DFT results

Task: estimate the r²SCAN result for Y2Zr2O7 (Fd-3m).
Answer: energy above hull 55 meV/atom, cohesive energy 7.37 eV/atom and density 5.43 g/cm³